DFT results

compound, space group, method, result
Ba₂Cu₂Sn, "C2/c, No. 15", r2SCAN, principal EFG component V_zz at the Ba site 8.40 ×10²¹ V/m²; electric field gradient asymmetry η at the barium nucleus 0.47; Ba quadrupolar coupling constant C_Q (absolute value) 47.9 MHz; position of the highest-frequency peak in the barium NQR spectrum 24.8 MHz; principal EFG component V_zz at the Cu site 9.01 ×10²¹ V/m²; electric field gradient asymmetry η at the copper nucleus 0.41
TiAs₂, "I4/mcm, No. 140", r2SCAN, principal EFG component V_zz at the Ti site 0.22 ×10²¹ V/m²; electric field gradient asymmetry η at the titanium nucleus 0.00; Ti quadrupolar coupling constant C_Q (absolute value) 1.33 MHz; position of the highest-frequency peak in the titanium NQR spectrum 0.286 MHz; principal EFG component V_zz at the As site 13.2 ×10²¹ V/m²; electric field gradient asymmetry η at the arsenic nucleus 0.38
Bi₂WO₄(TeO₃)₂, "C2/c, No. 15", r2SCAN+rVV10, principal EFG component V_zz at the Te site -50.0 ×10²¹ V/m²; electric field gradient asymmetry η at the tellurium nucleus 0.04
BaSr₂In₄, "Immm, No. 71", r2SCAN, principal EFG component V_zz at the Ba site 3.69 ×10²¹ V/m²; electric field gradient asymmetry η at the barium nucleus 0.86; Ba quadrupolar coupling constant C_Q (absolute value) 21.1 MHz; position of the highest-frequency peak in the barium NQR spectrum 11.8 MHz; principal EFG component V_zz at the Sr site 2.03 ×10²¹ V/m²; electric field gradient asymmetry η at the strontium nucleus 0.58
Tl₅AsS₄Cl₂, "Amm2, No. 38", r2SCAN+rVV10, principal EFG component V_zz at the As site -1.42 ×10²¹ V/m²; electric field gradient asymmetry η at the arsenic nucleus 0.77; As quadrupolar coupling constant C_Q (absolute value) 10.7 MHz; position of the highest-frequency peak in the arsenic NQR spectrum 5.85 MHz; principal EFG component V_zz at the Cl site -3.37 ×10²¹ V/m²; electric field gradient asymmetry η at the chlorine nucleus 0.07
K₂Tl₂P₂S₆, "C2/m, No. 12", r2SCAN+rVV10, principal EFG component V_zz at the P site 1.43 ×10²¹ V/m²; electric field gradient asymmetry η at the phosphorus nucleus 0.16
ordered Hf₃In₀.₅Al₀.₅, "P4/mmm, No. 123", r2SCAN, principal EFG component V_zz at the In site 1.37 ×10²¹ V/m²; electric field gradient asymmetry η at the indium nucleus 0.00; In quadrupolar coupling constant C_Q (absolute value) 25.6 MHz; position of the highest-frequency peak in the indium NQR spectrum 4.26 MHz; principal EFG component V_zz at the Al site -0.26 ×10²¹ V/m²; electric field gradient asymmetry η at the aluminum nucleus 0.00
La₂PtSe, "R-3m, No. 166", r2SCAN+rVV10, principal EFG component V_zz at the La site -7.26 ×10²¹ V/m²; electric field gradient asymmetry η at the lanthanum nucleus 0.00; La quadrupolar coupling constant C_Q (absolute value) 36.2 MHz; position of the highest-frequency peak in the lanthanum NQR spectrum 7.75 MHz; principal EFG component V_zz at the Se site 0.12 ×10²¹ V/m²; electric field gradient asymmetry η at the selenium nucleus 0.00
Hf₂NbZn₆, "P6/mmm, No. 191", r2SCAN, principal EFG component V_zz at the Hf site -35.9 ×10²¹ V/m²; electric field gradient asymmetry η at the hafnium nucleus 0.00; Hf quadrupolar coupling constant C_Q (absolute value) 2923 MHz; position of the highest-frequency peak in the hafnium NQR spectrum 626 MHz; principal EFG component V_zz at the Nb site -14.9 ×10²¹ V/m²; electric field gradient asymmetry η at the niobium nucleus 0.00
Na2CuMnF8, Cmmm, r2SCAN+U, principal EFG component V_zz at the Na site 0.80 ×10²¹ V/m²; electric field gradient asymmetry η at the sodium nucleus 0.62; Na quadrupolar coupling constant C_Q (absolute value) 2.00 MHz; position of the highest-frequency peak in the sodium NQR spectrum 1.06 MHz; principal EFG component V_zz at the Cu site 16.5 ×10²¹ V/m²; electric field gradient asymmetry η at the copper nucleus 0.47
Y2PtCu3Ga4, P-4m2, r2SCAN, principal EFG component V_zz at the Y site 1.91 ×10²¹ V/m²; electric field gradient asymmetry η at the yttrium nucleus 0.26
MgMnPa₂O₈, "C2, No. 5", r2SCAN, principal EFG component V_zz at the Mg site -1.22 ×10²¹ V/m²; electric field gradient asymmetry η at the magnesium nucleus 0.16; Mg quadrupolar coupling constant C_Q (absolute value) 5.88 MHz; position of the highest-frequency peak in the magnesium NQR spectrum 1.76 MHz; principal EFG component V_zz at the Mn site -1.11 ×10²¹ V/m²; electric field gradient asymmetry η at the manganese nucleus 0.97
BaCaHfSnO₆, "F-43m, No. 216", r2SCAN, principal EFG component V_zz at the Ba site 0.00 ×10²¹ V/m²; principal EFG component V_zz at the Ca site 0.00 ×10²¹ V/m²; principal EFG component V_zz at the Hf site 0.00 ×10²¹ V/m²; principal EFG component V_zz at the Sn site 0.00 ×10²¹ V/m²; principal EFG component V_zz at the O site 3.98 ×10²¹ V/m²; electric field gradient asymmetry η at the oxygen nucleus 0.69
In₂Ga₄Al, "Cmmm, No. 65", r2SCAN, principal EFG component V_zz at the In site 4.16 ×10²¹ V/m²; electric field gradient asymmetry η at the indium nucleus 0.59; In quadrupolar coupling constant C_Q (absolute value) 77.6 MHz; position of the highest-frequency peak in the indium NQR spectrum 12.6 MHz; principal EFG component V_zz at the Al site -0.23 ×10²¹ V/m²; electric field gradient asymmetry η at the aluminum nucleus 0.99
Ni₅ZnAl₆, "Cmmm, No. 65", r2SCAN, principal EFG component V_zz at the Zn site -0.19 ×10²¹ V/m²; electric field gradient asymmetry η at the zinc nucleus 0.33; Zn quadrupolar coupling constant C_Q (absolute value) 0.551 MHz; position of the highest-frequency peak in the zinc NQR spectrum 0.162 MHz
C7H8N2OS, P21/c, r2SCAN+rVV10, principal EFG component V_zz at the O site -15.2 ×10²¹ V/m²; electric field gradient asymmetry η at the oxygen nucleus 0.06; O quadrupolar coupling constant C_Q (absolute value) 9.40 MHz; position of the highest-frequency peak in the oxygen NQR spectrum 2.82 MHz; principal EFG component V_zz at the S site 17.2 ×10²¹ V/m²; electric field gradient asymmetry η at the sulfur nucleus 0.93